CaTiZnGa (F-43m), on the lattice of CaScZnGa by hybrid DFT (HSE06) -> density of states within about 0.2 eV of the Fermi energy 0.513 states/eV per atom, spin polarization near the Fermi level 24.40 %, maximum site-projected spin moment 1.530 Bohr magnetons
Ga4N3P (R3m) by DFT (PBEsol) -> mean atomic volume 13 Å³ per atom
SrHg2O2Cl2 (P21/c) by DFT (r2SCAN) -> energy separation ΔE to the next valence band 0.00 eV
AuAl5Te8 (P-42m) by r²SCAN and r²SCAN+rVV10 (remark: signs depend on the cell's orientation) -> r63 Pockels coefficient 3.67 pm/V, r41 Pockels coefficient 2.86 pm/V